Computed values

Calculations on Ti4C3N (space group Pm-3m) with DFT (r2SCAN) yield a Drude plasma frequency of 4.8 eV, a root-mean-square Fermi velocity of 0.64 ×10⁶ m/s, a total DOS at the Fermi level (both spins) of 0.21 per eV per atom, an electron-phonon interaction constant λel-ph of 0.36, a transport e-ph coupling strength (λtr) of 0.43 and an energy below which phonons contribute 50% of the transport coupling constant λtr of 45 meV.
With the Bethe-Salpeter equation (on r2SCAN's bands), we obtain for LiMoOCl2F3 (space group C2/m) an Eb^BSE (lowest singlet exciton) of 2.046 eV, an energy separation from S1 to the first bright excitonic state of 308 meV, an energy of the first non-dark singlet exciton relative to the lowest singlet of 0.000 meV, a total oscillator strength density of the lowest-lying bright exciton of 0.43 per nm³, an oscillator strength of the first bright exciton along its strongest polarization direction of 1.3 per nm³ and a singlet–triplet energy gap ΔEST of 491.6 meV.
Calculations on a hexagonal BN(0001)/NiSi2(111) stack with r2SCAN+rVV10 (remark: this method missed its lab check) yield a bulk static εr of the film material along the surface normal of 3.34 and a bulk high-frequency dielectric constant of the film material along the film normal of 2.77.
Calculations on C10H16CaCuO10 (space group P-1) with r2SCAN+rVV10 shifted to the HSE06 gap yield a n∞ of 1.59, an electronic part of the relative permittivity (εel) of 2.53, a real part of the complex refractive index at 589 nm of 1.61, an optical birefringence (λ → ∞) of 0.177, a Δn at 589 nm of 0.193 and an Abbe number Vd of 46.